1. CuMg2GaSe4 in I-42m: perturbation theory (r2SCAN) electronic permittivity, as AMSET was given it 6.1